{"compound": "Gd2Fe17N3", "space_group": "R-3m", "method": "DFT (r2SCAN)", "m(Gd) [μ_B]": -7.07, "m(N) [μ_B]": 0.07}
{"compound": "Cs2RbPuF6", "space_group": "Fm-3m", "method": "r2SCAN+U", "m(Pu) [μ_B]": 4.35}
{"compound": "K4CeBi3S8", "space_group": "R-3m", "method": "r2SCAN+rVV10", "m(Ce) [μ_B]": 0.99}
{"compound": "Rb3LiU2Se6", "space_group": "C2/m", "method": "r2SCAN+rVV10", "m(U) [μ_B]": 2.05}
{"compound": "MgRhF6", "space_group": "R-3", "method": "DFT (r2SCAN)", "m(Rh) [μ_B]": 0.58, "m(F) [μ_B]": 0.04}
{"compound": "ScCoIn", "space_group": "Cmcm", "method": "DFT (r2SCAN)", "m(Sc) [μ_B]": -0.17, "m(Co) [μ_B]": 1.52}
{"compound": "TiV5Ga2", "space_group": "P-4m2", "method": "DFT (r2SCAN)", "m(Ti) [μ_B]": -0.06}
{"compound": "RbAmTe4", "space_group": "P4/nbm", "method": "r2SCAN+rVV10", "m(Am) [μ_B]": 6.36, "m(Te) [μ_B]": -0.06}
{"compound": "NaLi2CeBr6", "space_group": "R3", "method": "r2SCAN+U", "m(Ce) [μ_B]": 1.01}
{"compound": "ScHfCoRh", "space_group": "F-43m", "method": "DFT (r2SCAN)", "m(Sc) [μ_B]": -0.14, "m(Hf) [μ_B]": -0.15, "m(Co) [μ_B]": 1.45, "m(Rh) [μ_B]": 0.31}
{"compound": "ordered Ca2In0.5Ga0.5", "space_group": "C2/c", "method": "DFT (r2SCAN)", "m(In) [μ_B]": 0.07, "m(Ga) [μ_B]": 0.12}
{"compound": "NaTlMn2I8", "space_group": "P-3", "method": "r2SCAN+U+rVV10", "m(Mn) [μ_B]": 4.36}
{"compound": "CaNp(PO4)2", "space_group": "C2", "method": "r2SCAN+U", "m(Np) [μ_B]": 2.68}
{"compound": "MgCo2Mn4O12", "space_group": "C2", "method": "r2SCAN+U+rVV10", "m(Co) [μ_B]": 0.05}
{"compound": "Ni5Ir4", "space_group": "I4/mmm", "method": "DFT (r2SCAN)", "m(Ir) [μ_B]": 0.38}
{"compound": "Sc2TiNi4Ge4", "space_group": "Immm", "method": "DFT (r2SCAN)", "m(Ti) [μ_B]": 0.16, "m(Ni) [μ_B]": 0.07}